Calculated properties

PET-OMat-S (machine-learned potential) predicts that Hf3Co4Ge4 (Immm) (remark: without LO-TO splitting) has a highest zone-center phonon of 300 cm-1. r2SCAN gives Rb3H6TeO6Cl3 (R-3c) (remark: has imaginary modes; without LO-TO splitting) a highest zone-center phonon of 3438 cm-1. PBEsol gives BaGeAs2O8 (C2/m) (remark: without LO-TO splitting) a highest zone-center phonon of 898 cm-1. PBEsol predicts that Ga2AlP3 (I-4m2) (+1.5% biaxial strain parallel to (001)) (remark: without LO-TO splitting) has a highest zone-center phonon of 433 cm-1.